Calculated properties

Calculations on CoZrF6 in R-3 (at 3 GPa) with HISS yield a net moment of 0.38 μB per atom.

With r2SCAN+rVV10, we obtain for AuAlO2 in P42/mmc a net moment of 0.00 μB per atom.

With r2SCAN meta-GGA, we obtain for HfFeCo4 in F-43m a net moment of 1.46 μB per atom.

With r2SCAN meta-GGA, we obtain for Zr3Fe8Ga in R3m a net moment of 1.27 μB per atom.

With r2SCAN meta-GGA, we obtain for Fe15Co in Pm-3m a net moment of 2.57 μB per atom.

Calculations on Li2P2Se6 in C2/m with r2SCAN+rVV10 yield a net moment of 0.00 μB per atom.

With HISS, we obtain for W3TiC4 in P-6m2 a net moment of 0.06 μB per atom.

With r2SCAN meta-GGA, we obtain for FeScO3 in Pnma a net moment of 0.00 μB per atom.